[r2SCAN+rVV10] KGeSi2As3 (space group C2/m): net moment = 0.00 μB/formula unit
[r2SCAN+rVV10] CuZn3Al2 (space group P63/mmc): total magnetic moment = 0.00 μB per formula unit